With DFT (r2SCAN), we obtain for Hf2Zr3Cu3 in Immm an occupation n_5d per Hf atom of 3.1, an occupied Hf 5d band center relative to the Fermi level of -1.85 eV, an occupation n_4d per Zr atom of 3.2, an occupied Zr 4d band center relative to the Fermi level of -1.88 eV, an occupation n_3d per Cu atom of 9.6 and an occupied Cu 3d band center relative to the Fermi level of -3.38 eV. Calculations on V5W4Al in P4/mmm with DFT (r2SCAN) yield an occupation n_3d per V atom of 3.9, an occupied V 3d band center relative to the Fermi level of -1.73 eV, an occupation n_5d per W atom of 5.0, an occupied W 5d band center relative to the Fermi level of -2.26 eV, an occupation n_3p per Al atom of 2.5 and an occupied Al 3p band center relative to the Fermi level of -3.16 eV. Calculations on Ba4BiSbO in Cmcm with r²SCAN+rVV10 yield an occupation n_5s per Sb atom of 1.8, a DOS-weighted average of E − E_VBM over occupied Sb 5s states of -7.88 eV, an occupation n_5p per Sb atom of 4.9, a DOS-weighted average of E − E_VBM over occupied Sb 5p states of -1.08 eV, an occupation n_2p per O atom of 5.3 and a DOS-weighted average of E − E_VBM over occupied O 2p states of -2.81 eV. Calculations on Tl2CeSb2Se6 in C2/m with r²SCAN+rVV10 yield an occupation n_6s per Tl atom of 1.9, a DOS-weighted average of E − E_VBM over occupied Tl 6s states of -4.46 eV, an occupation n_6p per Tl atom of 1.0, an occupation n_5d per Ce atom of 2.1, an occupation n_4f per Ce atom of 1.0 and a DOS-weighted average of E − E_VBM over occupied Ce 4f states of -0.91 eV. Calculations on PbInS2Cl in P21/m with r²SCAN+rVV10 yield an occupation n_6s per Pb atom of 1.9, a DOS-weighted average of E − E_VBM over occupied Pb 6s states of -6.60 eV, an occupation n_6p per Pb atom of 1.5, an occupation n_5s per In atom of 0.9, a DOS-weighted average of E − E_VBM over occupied In 5s states of -6.19 eV and an occupation n_5p per In atom of 1.5. Calculations on C4H14N2O10Te2V2 in P21/c with r²SCAN+U+rVV10 yield an occupation n_2p per N atom of 3.9, a DOS-weighted average of E − E_VBM over occupied N 2p states of -6.79 eV, an occupation n_1s per H atom of 0.6, a DOS-weighted average of E − E_VBM over occupied H 1s states of -5.31 eV, an occupation n_3d per V atom of 2.9 and a DOS-weighted average of E − E_VBM over occupied V 3d states of -2.89 eV. Calculations on Li3SmBi2 in P-3m1 with DFT (r2SCAN) yield an occupation n_5d per Sm atom of 2.0, an occupation n_6s per Bi atom of 1.7, an occupied Bi 6s band center relative to the Fermi level of -11.06 eV, an occupation n_6p per Bi atom of 4.3 and an occupied Bi 6p band center relative to the Fermi level of -2.54 eV. With DFT (r2SCAN), we obtain for Y3RuGa3Sn2 in P-62m an occupation n_4d per Y atom of 2.0, an occupied Y 4d band center relative to the Fermi level of -2.30 eV, an occupation n_4d per Ru atom of 7.4, an occupied Ru 4d band center relative to the Fermi level of -1.85 eV, an occupation n_4s per Ga atom of 1.1 and an occupied Ga 4s band center relative to the Fermi level of -6.54 eV. With DFT (r2SCAN), we obtain for CoRuS4 in P21/c an occupation n_3d per Co atom of 7.7, an occupied Co 3d band center relative to the Fermi level of -2.14 eV, an occupation n_4d per Ru atom of 7.1, an occupied Ru 4d band center relative to the Fermi level of -2.89 eV, an occupation n_3p per S atom of 4.3 and an occupied S 3p band center relative to the Fermi level of -5.23 eV. With DFT (r2SCAN), we obtain for Ni5SbP in P4/mmm an occupation n_3d per Ni atom of 8.9, an occupied Ni 3d band center relative to the Fermi level of -2.26 eV, an occupation n_5s per Sb atom of 1.6, an occupied Sb 5s band center relative to the Fermi level of -11.26 eV, an occupation n_5p per Sb atom of 3.7 and an occupied Sb 5p band center relative to the Fermi level of -5.39 eV. With r²SCAN+rVV10, we obtain for KGaSnS4 in P-1 an occupation n_3p per K atom of 6.0, a DOS-weighted average of E − E_VBM over occupied K 3p states of -12.73 eV, an occupation n_4s per Ga atom of 0.9, a DOS-weighted average of E − E_VBM over occupied Ga 4s states of -7.05 eV, an occupation n_4p per Ga atom of 1.7 and an occupation n_5s per Sn atom of 1.2. Calculations on LiInUCl6 in P-31c with r²SCAN+U yield an occupation n_5s per In atom of 1.9, a DOS-weighted average of E − E_VBM over occupied In 5s states of -2.06 eV, an occupation n_5p per In atom of 0.6, an occupation n_6d per U atom of 2.1, an occupation n_5f per U atom of 2.7 and a DOS-weighted average of E − E_VBM over occupied U 5f states of -1.16 eV.